| crystal | space group | case | method | electron drift mobility along the second-best axis at T = 900 K from AMSET [cm²/Vs] | POP share of the total electron scattering rate at 900 K (pure crystal) [%] | intrinsic electron–polar-phonon scattering rate at 900 K [per ps] | electron drift mobility μ computed using AMSET at a carrier density of 10¹⁹ cm⁻³ and 900 K [cm²/Vs] | electron conductivity σn at 900 K (10¹⁹ electrons/cm³, AMSET) [S/cm] | CBM deformation potential E_def [eV] |
|---|---|---|---|---|---|---|---|---|---|
| Mg2SnSiP4 | I-4 | temperature: 900, carriers: electrons, doping: 19 | r2SCAN | 21 | 90 | 100.6 | 19 | 31 | 2.0 |